Compound & Space group & Method & Result & experiment \\
\hline
Ba$_2$BiO$_3$I & P4/nmm & r2SCAN+rVV10 & crystallographic density D$_x$ 6.60 g cm⁻³; decomposition energy ΔE$_d$ (compound minus competing phases) 82 meV atom⁻¹; crystal binding energy relative to isolated atoms 4.65 eV per atom & - \\
CaYMn$_2$O$_6$ & Pmn2$_1$ & r2SCAN+U & crystallographic density D$_x$ 5.15 g cm⁻³; N(E$_F$) 0.145 per eV per atom & - \\
CaNiSb & F$\bar{4}$3m & r2SCAN+rVV10 & crystallographic density D$_x$ 5.68 g cm⁻³; decomposition energy ΔE$_d$ (compound minus competing phases) 169 meV atom⁻¹; crystal binding energy relative to isolated atoms 3.89 eV per atom; N(E$_F$) 0.96 per eV per atom & - \\
BaMgS$_2$O$_7$ & Ama2 & r2SCAN & crystallographic density D$_x$ 4.039 g cm⁻³; mean distance to the closest neighbouring atom 1.715 angstrom; lattice constant a 5.276 angstrom; length of lattice vector b 13.40 angstrom; c 7.856 angstrom; mean distance between the S site and its first-shell neighbors 1.800 angstrom & - \\
CsCd$_4$As$_3$ & R$\bar{3}$m & r2SCAN & crystallographic density D$_x$ 5.91 g cm⁻³; crystal binding energy relative to isolated atoms 2.05 eV per atom; N(E$_F$) 0.01 per eV per atom & - \\
TaCrP & Pnma & r2SCAN & crystallographic density D$_x$ 10.86 g cm⁻³; decomposition energy ΔE$_d$ (compound minus competing phases) -5 meV atom⁻¹; crystal binding energy relative to isolated atoms 5.63 eV per atom; N(E$_F$) 0.38 per eV per atom & - \\
PbO2 & Pnma & r2SCAN+rVV10 & crystallographic density D$_x$ 9.45 g cm⁻³; decomposition energy ΔE$_d$ (compound minus competing phases) 71 meV atom⁻¹; crystal binding energy relative to isolated atoms 3.89 eV per atom & PbO2 (P42/mnm): cohesive energy 3.354 eV per atom (298.15 K, atomisation enthalpy at 298 K); PbO2 (tetragonal, P42/mnm): density 9375 kg/m³, or 9.375 g/cm³ (293 K) \\
Rb$_2$TlHgF$_6$ & Fm$\bar{3}$m & r2SCAN & crystallographic density D$_x$ 5.90 g cm⁻³; crystal binding energy relative to isolated atoms 3.17 eV per atom; N(E$_F$) 0.16 per eV per atom & - \\
CuZr4Se8 & F-43m & PBE & crystallographic density D$_x$ 5.43 g cm⁻³; decomposition energy ΔE$_d$ (compound minus competing phases) 27 meV atom⁻¹; crystal binding energy relative to isolated atoms 5.02 eV per atom; N(E$_F$) 0.33 per eV per atom & - \\
Sr$_3$NiGe$_5$ & P$\bar{6}$2m & PBEsol & crystallographic density D$_x$ 5.42 g cm⁻³; N(E$_F$) 0.43 per eV per atom & - \\
CsYZnTe3 & Cmcm & r2SCAN & crystallographic density D$_x$ 5.02 g cm⁻³; decomposition energy ΔE$_d$ (compound minus competing phases) -22 meV atom⁻¹; crystal binding energy relative to isolated atoms 3.50 eV per atom & density 5.229 g/cm³ (orthorhombic, 153 K, calculated from X-ray cell) \\
Mg$_2$CdAs$_2$ & P$\bar{3}$m1 & r2SCAN+rVV10 & crystallographic density D$_x$ 4.74 g cm⁻³; decomposition energy ΔE$_d$ (compound minus competing phases) 59 meV atom⁻¹; crystal binding energy relative to isolated atoms 2.73 eV per atom & - \\
HgMn4Te4 & I4/mmm & r2SCAN+rVV10 & crystallographic density D$_x$ 5.92 g cm⁻³; crystal binding energy relative to isolated atoms 3.21 eV per atom & - \\
double perovskite NaLa$_2$RuO$_6$ & - & r2SCAN & crystallographic density D$_x$ 6.22 g cm⁻³; decomposition energy ΔE$_d$ (compound minus competing phases) -40 meV atom⁻¹; crystal binding energy relative to isolated atoms 5.87 eV per atom & - \\
Zr$_2$TiTc$_2$ & I4/mmm & LDA & crystallographic density D$_x$ 8.59 g cm⁻³; N(E$_F$) 0.98 per eV per atom & - \\
1T-TiS$_2$ & P$\bar{3}$m1 & vdW-DF3-opt2 & crystallographic density D$_x$ 3.34 g cm⁻³; N(E$_F$) 0.15 per eV per atom & density 3.22 g/cm³ (293 K) \\